Within BSE on r2SCAN, (NO)(SO2)(BF4) in P-1 (element: N) is found to have an energy of the first N K-edge peak below the conduction band minimum (BSE) of 8.6 eV and a nitrogen K-edge XANES linear dichroic signal of 26.08 Mb.